First-principles data

At the r²SCAN+rVV10 shifted to the HSE06 gap level, Lu2SeS2 (Immm) shows a photon energy at which the direct absorption coefficient reaches 1 μm⁻¹ of 3.24 eV, a calculated absorption edge offset above E_g of 0.65 eV, a photon energy at which the direct absorption coefficient reaches 10 μm⁻¹ of 3.61 eV, a linear absorption coefficient (direct transitions, 589 nm) of 0.00 per μm and a maximum theoretical PV efficiency for a 0.5-micrometer-thick absorber (direct absorption only) of 2.0 %.
According to HSE06+D3, ordered MgTe0.8Se0.2 (R3m) has a calculated band-gap energy of 1.63 eV.
According to r²SCAN+U, Pu3LaBa4O12 (C2/m) has a formation energy relative to the convex hull of 30 meV/atom and a calculated density of 7.74 g/cc.
At the r²SCAN+U level, VIn2O5 (Pna21) shows an In RMS displacement per axis at 298 K of 0.069 angstrom, a V RMS displacement per axis at 298 K of 0.061 angstrom and an O RMS displacement per axis at 298 K of 0.079 angstrom.
At the r²SCAN+rVV10 level, Ti3RuRh2SiP2 (Amm2) shows a formation energy per atom of -1.14 eV/atom.
According to r2SCAN, In2HgY (P4/mmm) has a Fermi-level DOS projected onto Y 4d orbitals (per eV per Y atom) of 0.60, a Fermi-level DOS projected onto Hg 5d orbitals (per eV per Hg atom) of 0.024, a Fermi-level DOS projected onto In 5s orbitals (per eV per In atom) of 0.031 and a Fermi-level DOS projected onto In 5p orbitals (per eV per In atom) of 0.23.
According to r2SCAN, Fe3Ni (R-3m) has a rigidity modulus of 87 GPa and a tensile modulus of 227 GPa.
At the HSE06+D3 level, ordered In0.25Al0.75S (P63mc) ((0001) biaxial strain, ε_∥ = +3%, ε_⊥ = 0) shows a calculated direct band gap of 2.663 eV and an average in-plane stress (tensile positive) of 3.531 GPa.